Computed values

trigonal Mg$_3$Nb$_6$O$_{11}$(11-20)/monoclinic HfSe$_3$(001) stack
functional: r²SCAN+rVV10 with HSE06 band edges
valence offset (film less substrate): 0.38 eV
conduction offset (film less substrate): 0.74 eV